PaFe₂BeO₆ (P1, No. 1); r²SCAN+U; energy above hull 164 meV/atom; density 6.66 g/cm³; formation energy with spin-orbit coupling -2.562 eV/atom
MnBiO₄ (P2/c, No. 13); r²SCAN+U; energy above hull 100 meV/atom; density 7.10 g/cm³; formation energy with spin-orbit coupling -1.365 eV/atom
Cs4AuIBr2 (P2/m); r²SCAN+rVV10; energy above hull 66 meV/atom; cohesive energy 2.91 eV/atom; density 4.28 g/cm³; formation energy with spin-orbit coupling -1.474 eV/atom
C₁₆H₈N₆ (P2₁/c, No. 14); r²SCAN+rVV10; energy above hull 347 meV/atom; cohesive energy 5.49 eV/atom; density 1.48 g/cm³
HgTlAsS₃ (Cmce, No. 64); r²SCAN+rVV10; energy above hull 1 meV/atom; cohesive energy 2.86 eV/atom; density 6.36 g/cm³; formation energy with spin-orbit coupling -0.275 eV/atom; vs experiment: HgTlAsS3 (christite, P21/c): density = 6.37 g/cm³ (calculated from the unit cell, X-ray)
VNaCs₂Se₄ (P2₁/m, No. 11); r²SCAN+rVV10; energy above hull 0.0 meV/atom; cohesive energy 3.56 eV/atom; density 4.07 g/cm³
C₁₆H₁₃Br₄N (P1̄, No. 2); r²SCAN+rVV10; energy above hull 194 meV/atom; cohesive energy 4.85 eV/atom; density 2.27 g/cm³
IrSr₄Cl₃ (P2/c, No. 13); r²SCAN+rVV10; energy above hull 98 meV/atom; cohesive energy 4.05 eV/atom; density 4.47 g/cm³; formation energy with spin-orbit coupling -1.626 eV/atom
PaTlCsBr₆ (P3̄1c, No. 163); r²SCAN+rVV10; energy above hull 70 meV/atom; cohesive energy 3.71 eV/atom; density 4.77 g/cm³; formation energy with spin-orbit coupling -1.589 eV/atom
anti-K2NiF4-type Ca₄As₂O; r2SCAN; energy above hull 0.0 meV/atom; cohesive energy 4.37 eV/atom; density 3.42 g/cm³
ordered K₁.₅Na₀.₅HfS₃ (C2/m, No. 12); r2SCAN; energy above hull 0.0 meV/atom; cohesive energy 4.58 eV/atom; density 4.01 g/cm³; formation energy with spin-orbit coupling -1.742 eV/atom
C24H22ClNO3 (P1); r²SCAN+rVV10; energy above hull 228 meV/atom; cohesive energy 5.04 eV/atom; density 1.42 g/cm³
sodium tetrachloroberyllate (Pnma, No. 62); r2SCAN; energy above hull 0.0 meV/atom; cohesive energy 3.52 eV/atom; density 2.00 g/cm³
C₈H₁₁ClCuN₂O₃S (P1̄, No. 2); r²SCAN+rVV10; energy above hull 224 meV/atom; cohesive energy 4.57 eV/atom; density 2.03 g/cm³
C₁₆H₁₃N₃O₃ (R3, No. 146); r²SCAN+rVV10; energy above hull 235 meV/atom; cohesive energy 5.20 eV/atom; density 1.45 g/cm³
WLi₂Cl₆ (R3̄, No. 148); r²SCAN+U+rVV10; energy above hull 0.0 meV/atom; density 3.52 g/cm³
ScBaHS₂ (P4/mmm, No. 123); r2SCAN; energy above hull 32 meV/atom; cohesive energy 4.74 eV/atom; density 3.86 g/cm³
SnK₃Te₃ (P2₁/c, No. 14); r²SCAN+rVV10; energy above hull 0.0 meV/atom; cohesive energy 2.95 eV/atom; density 3.71 g/cm³; formation energy with spin-orbit coupling -0.982 eV/atom; vs experiment: SnK3Te3 (monoclinic): density = 3.66 g/cm³ (X-ray density)
CrZnTlCl₆ (P312, No. 149); r²SCAN+U+rVV10; energy above hull 42 meV/atom; density 3.76 g/cm³; formation energy with spin-orbit coupling -1.299 eV/atom
C28H32MnN10O8 (P-1); r²SCAN+rVV10; energy above hull 287 meV/atom; cohesive energy 4.80 eV/atom; density 1.55 g/cm³
Ti₂ScBiBa₂O₉ (Cmmm, No. 65); r2SCAN; energy above hull 87 meV/atom; cohesive energy 6.06 eV/atom; density 6.60 g/cm³; formation energy with spin-orbit coupling -3.010 eV/atom
NpIn₂LiCl₆ (C2/m, No. 12); r²SCAN+rVV10; energy above hull 63 meV/atom; cohesive energy 3.75 eV/atom; density 4.19 g/cm³; formation energy with spin-orbit coupling -1.752 eV/atom
Ga₂Fe₃W₂ (R3m, No. 160); r2SCAN; energy above hull 241 meV/atom; cohesive energy 4.93 eV/atom; density 12.08 g/cm³; formation energy with spin-orbit coupling 0.164 eV/atom
InPSe₃S (P1, No. 1); r²SCAN+rVV10; energy above hull 23 meV/atom; cohesive energy 3.28 eV/atom; density 4.28 g/cm³
C11H16N2O2S (P-1); r²SCAN+rVV10; energy above hull 195 meV/atom; cohesive energy 4.57 eV/atom; density 1.48 g/cm³
TiBa₂S₄ (P2₁/m, No. 11); r²SCAN+rVV10; energy above hull 0.0 meV/atom; cohesive energy 5.23 eV/atom; density 3.84 g/cm³
C₁₅H₁₈Cl₂O₃ (P1̄, No. 2); r²SCAN+rVV10; energy above hull 169 meV/atom; cohesive energy 4.70 eV/atom; density 1.46 g/cm³
IrLiCs₂H₆ (P3̄m1, No. 164); r2SCAN; energy above hull 0.0 meV/atom; cohesive energy 2.94 eV/atom; density 4.65 g/cm³; formation energy with spin-orbit coupling -0.529 eV/atom
V₃Pb₂O₉ (Cc, No. 9); r²SCAN+U; energy above hull 5 meV/atom; density 6.17 g/cm³; formation energy with spin-orbit coupling -2.124 eV/atom
HfPdTe₂ (P2₁/c, No. 14); r²SCAN+rVV10; energy above hull 42 meV/atom; cohesive energy 4.84 eV/atom; density 8.35 g/cm³; formation energy with spin-orbit coupling -0.795 eV/atom
Co₂Fe₃SbP₆O₂₄ (P1, No. 1); r²SCAN+U; energy above hull 23 meV/atom; density 3.70 g/cm³; formation energy with spin-orbit coupling -2.132 eV/atom
MnPrGeO₅ (P1̄, No. 2); r²SCAN+U (remark: 4f levels left out); energy above hull 0.0 meV/atom; density 5.76 g/cm³; net moment without 4f moments 0.00 μB per formula unit